First-principles data

Within HSE06 hybrid DFT, BaYMn4P4 (P4/mmm, #123) (pressurized to 4.5 GPa) (remark: doubtful: the cell isn't fully relaxed) is found to have a mean density of states in a window of roughly ±0.2 eV centred on EF of 0.310 states/eV per atom, a spin polarisation of the electronic states near the Fermi level of -45.74 % and a maximum spin magnetic moment on a single atom of 4.046 Bohr magnetons.
Gd3Co2Zn (P4/mmm, #123) was studied in DFT (PBEsol) (remark: doubtful), where its mean density of states in a window of roughly ±0.2 eV centred on EF equals 0.710 states/eV per atom, its spin polarisation of the electronic states near the Fermi level equals 2.75 %, its isotropic shear modulus μ (Hill approximation) equals 32.68 GPa, its Young's modulus (Voigt–Reuss–Hill average) equals 85.94 GPa, its C11 equals 133.7 GPa and its C12 equals 50.49 GPa.
Within DFT-LDA, HfSn2 (I4/mcm, #140) is found to have a mean density of states in a window of roughly ±0.2 eV centred on EF of 0.526 states/eV per atom.
Ta2Ni (I4/mmm, #139) was studied in DFT (PBEsol), where its mean density of states in a window of roughly ±0.2 eV centred on EF equals 0.932 states/eV per atom and its average Fermi velocity equals 3.894 10⁵ m/s.
Within DFT-LDA, the (10-10) surface of Pt2Si3 (P63/mmc) (6.8 Å film) is found to have a mean density of states in a window of roughly ±0.2 eV centred on EF of 0.582 states/eV per atom.
Mo2RhNi (Pmmm, #47) was studied in DFT-LDA, where its mean density of states in a window of roughly ±0.2 eV centred on EF equals 0.783 states/eV per atom and its average Fermi velocity equals 3.614 10⁵ m/s.
Within AM05, Ti6AgTe2 (P-62m, #189) (remark: doubtful: the average over energy may be far from the value at the Fermi level itself, and can even change the other way) is found to have a mean density of states in a window of roughly ±0.2 eV centred on EF of 0.850 states/eV per atom.
Within r2SCAN meta-GGA, Cu7Cd (Fm-3m) (-0.75% uniaxial strain along [001]) is found to have a mean density of states in a window of roughly ±0.2 eV centred on EF of 0.299 states/eV per atom, a strain energy of 0.156 meV atom⁻¹ and a uniaxial stress (tension positive) of -0.476 GPa.
rhombohedral MoB2 (pressurized to 10 GPa) was studied in DFT (PBEsol), where its mean density of states in a window of roughly ±0.2 eV centred on EF equals 0.298 states/eV per atom.
ZnPd2In (Fm-3m, #225) was studied in r2SCAN meta-GGA, where its mean density of states in a window of roughly ±0.2 eV centred on EF equals 0.340 states/eV per atom, its average Fermi velocity equals 10.58 10⁵ m/s, its ħω_p (directional average) equals 8.113 eV and its direction-averaged ρλ equals 8.193 10⁻¹⁶ Ω m².
CaCuO2 (P4/mmm) (+1.5% uniaxial strain along [110]) was studied in WC, where its mean density of states in a window of roughly ±0.2 eV centred on EF equals 0.180 states/eV per atom and its average Fermi velocity equals 6.592 10⁵ m/s.
Within r2SCAN meta-GGA, a sheet of TaPtSe2Te2 is found to have a mean density of states in a window of roughly ±0.2 eV centred on EF of 0.510 states/eV per atom.
BaNiBi2 (Cmcm, #63) was studied in HSE06 hybrid DFT, where its mean density of states in a window of roughly ±0.2 eV centred on EF equals 0.269 states/eV per atom.
Within HSE06 hybrid DFT, WMo2VC4 (Pmm2, #25) is found to have a mean density of states in a window of roughly ±0.2 eV centred on EF of 0.340 states/eV per atom.
Within vdW-DF-cx, NpIr2Si2 (P4/nmm) (remark: not the ground state) is found to have a mean density of states in a window of roughly ±0.2 eV centred on EF of 1.735 states/eV per atom, a spin polarisation of the electronic states near the Fermi level of 72.35 % and a maximum spin magnetic moment on a single atom of 3.373 Bohr magnetons.
Within DFT (PBEsol), Zr2Ta3Ge4(010) surface (P21/c, #14) (thickness t = 6.9 Å) is found to have a mean density of states in a window of roughly ±0.2 eV centred on EF of 0.692 states/eV per atom.